Formula; Space group; Functional; Unit-cell volume [Å³]; Number of atoms in the cell
MnCoN₂; I4̄2d; DFT (r2SCAN); 150.9; 16